Simulation summary

Within HSE06+D3, C2H6Zn (P21/c) (remark: doubtful: two programs disagree under rVV10) is found to have a mean atomic volume of 10 A^3/atom.

Cs2RbCd2Cl7 (#139) was studied in r2SCAN + SOC, where its spin-splitting energy ΔE (VB) equals 0.00 meV, its k-linear spin-splitting coefficient of the valence band equals 0.00 eV Å, its spin splitting of the conduction band equals 0.00 meV and its conduction band spin splitting parameter αc equals 0.00 eV Å.

Cs3K2AgSb2 (#166) (-2.4% biaxial strain parallel to (10-10)) was studied in AM05, where its hole effective mass (harmonic mean over directions) equals 1.151 m0.

Within hybrid DFT (HSE06), Fm-3m ScN(100) on P63mc GaN(10-10) (remark: this method missed its lab check) is found to have a valence band offset ΔEv (positive if lower in GaN) of 1.24 eV and a conduction band offset ΔEc (positive if lower in GaN) of -1.05 eV.

Pd9InSb2 (#164) (keeping the Ni9InSb2 lattice) was studied in DFT (r2SCAN), where its nearest-neighbor distance averaged over all atoms equals 2.601 Å and its avg. NN distance at the Pd site (12 neighbors) equals 2.607 Å.

CaCdAl8O14 (#5) was studied in MACE-MPA-0 (machine-learned potential), where its B0 equals 114 GPa.

Antisite Sb on the Cu sublattice in Cu3SbSe3 (#62) (Wyckoff position 4c at (0.21, 0.25, 0.05), growth conditions giving the defect its lowest formation energy) was studied in r2SCAN with HSE06 band edges (remark: further charges may be stable), where its formation energy with the Fermi level at midgap equals 1.71 eV.

Tl2Pb2USe6 (#12) was studied in r2SCAN+rVV10 shifted to the HSE06 gap, where its theoretical excess of the optical onset over the energy gap equals 0.40 eV, its absorption threshold for vertical transitions at α = 10 μm⁻¹ equals 2.41 eV, its 589 nm absorption coefficient due to k-conserving transitions equals 0.43 per μm and its ideal solar conversion efficiency of a 0.5 micron thick PV cell without phonon-assisted absorption equals 16.4 %.

Within DFT (r2SCAN), Ta4Nb3W (#53) is found to have an Im ε_inter at ħω = 3 eV of 19 and an Im ε_inter at ħω = 5 eV of 19.

Within r2SCAN + SOC, FeTi3S6 (#148) is found to have a Fe orbital magnetic moment (spin quantization axis along c) of 0.083 μB and an orbital magnetic moment of iron with spins along the a axis of 0.054 μB.

Within r2SCAN + SOC, Cr2TiTe4 (C2/m) is found to have a magnetic anisotropy constant K of 0.71 MJ/m³, a MCA energy of 0.26 meV per magnetic atom, a magnetocrystalline anisotropy field μ₀H_A of 3.4 T, a dimensionless magnetic hardness (κ) of 1.77, a theoretical maximum energy product of 57 kJ/m³ and a total spin magnetisation (μ₀M_spin) of 0.53 T.

Within DFT (r2SCAN), TaRu3 (#187) is found to have an Im ε_inter at ħω = 3 eV of 25 and an Im ε_inter at ħω = 5 eV of 9.7.

Within DFT (r2SCAN), ZrTa3N6 (#11) is found to have a single-crystal elastic constant C44 of 159 GPa, a single-crystal elastic constant C55 of 146 GPa, a single-crystal elastic constant C66 of 112 GPa, a single-crystal elastic constant C15 of 24.9 GPa, a single-crystal elastic constant C25 of -11.5 GPa and a single-crystal elastic constant C35 of 6.2 GPa.

Within r2SCAN + SOC, electrons in orthorhombic CaZrO3 (Pnma) is found to have a highest power factor normalised by the relaxation time at 300 K of 17 ×10¹⁰ W/(m K² s), a highest power factor normalised by the relaxation time at 600 K of 46 ×10¹⁰ W/(m K² s) and a highest power factor normalised by the relaxation time at 900 K of 72 ×10¹⁰ W/(m K² s).

Within r2SCAN + SOC, negative charge carriers (e⁻) in HgSnS (#156) (remark: The undoped crystal's own electrons and holes change the coefficient by 10 μV/K or more up to 10¹⁹ per cm³ at 600 K and up to 10¹⁹ at 900 K, and the second set's often at heavier doping and lower temperature too. Those values hang on the gap, and on giving electrons and holes the same relaxation time. r2SCAN usually makes a gap too narrow. HSE06 gives these bands a gap of 0.62 eV) is found to have a highest power factor normalised by the relaxation time at 300 K of 12 ×10¹⁰ W/(m K² s), a highest power factor normalised by the relaxation time at 600 K of 37 ×10¹⁰ W/(m K² s) and a highest power factor normalised by the relaxation time at 900 K of 74 ×10¹⁰ W/(m K² s).

NaNbTe2 (P63/mmc) was studied in r2SCAN+rVV10, where its absolute value of the nuclear quadrupole coupling constant of niobium equals 37.7 MHz, its highest nuclear quadrupole resonance frequency of niobium equals 6.28 MHz, its EFG tensor eigenvalue Vzz for Te equals -4.86 ×10²¹ V/m² and its (Vxx − Vyy)/Vzz at the Te site equals 0.00.

Zr4CNS2 (P-3m1) was studied in DFT (r2SCAN), where its Drude plasma energy ħΩ_p equals 4.17 eV, its vF,rms equals 5.27 ×10⁵ m/s, its electrical resistivity times electron MFP equals 16.1 ×10⁻¹⁶ Ω m², its minimum plasma energy ħω_p equals 2.89 eV, its plasma frequency along the direction where it is highest equals 4.68 eV and its product of bulk resistivity and mean free path (ρ0λ) along the optimal axis equals 13.0 ×10⁻¹⁶ Ω m².

HgGa2Se2Te2 (#5) was studied in hybrid DFT (HSE06), where its a-axis lattice constant equals 8.375 Å, its b equals 11.32 Å, its unit-cell parameter c equals 5.991 Å, its crystal density equals 6.043 g cm⁻³, its nearest-neighbor distance averaged over all atoms equals 2.533 Å and its β (conventional cell) equals 133.2 °.

Within DFT (r2SCAN), Sc9HfIn2 (#123) is found to have a μ0M of 0.15 T and a spin polarisation at the Fermi level of 19 %.

Within r2SCAN+rVV10 with HSE06 band edges, a WSe2(0001)/AlInAs2(112) [zincblende (110)] junction is found to have a valence band offset ΔEv (positive if lower in AlInAs2) of 0.10 eV and a conduction band offset ΔEc (positive if lower in AlInAs2) of 0.12 eV.

Negative charge carriers (e⁻) in zinc nitride fluoride (#33) was studied in HSE06 + SOC, where its S (900 K, doping 1e+18 cm⁻³) equals -516 μV K⁻¹, its S (900 K, doping 1e+19 cm⁻³) equals -320 μV K⁻¹ and its S (900 K, doping 1e+20 cm⁻³) equals -142 μV K⁻¹.

Within DFT (r2SCAN), Cu2ZrTeSeS (C2/m) (at 300 K) is found to have a median MFP of heat-carrying phonons of 40 nm, a thermal-conductivity-weighted median phonon group velocity of 1.9 km s⁻¹ and a median relaxation time τ of the heat carriers of 20 ps.

Within DFT (r2SCAN), VNi6Zn (#123) is found to have an EFG tensor eigenvalue Vzz for V of 0.73 ×10²¹ V/m², a (Vxx − Vyy)/Vzz at the V site of 0.00, an absolute value of the nuclear quadrupole coupling constant of vanadium of 0.914 MHz, a highest nuclear quadrupole resonance frequency of vanadium of 0.196 MHz, an EFG tensor eigenvalue Vzz for Zn of 0.74 ×10²¹ V/m² and a (Vxx − Vyy)/Vzz at the Zn site of 0.00.

KTlTcCl6 (P-31c) was studied in r2SCAN+rVV10, where its splitting between the top valence band and the next same-spin band equals 0.09 eV.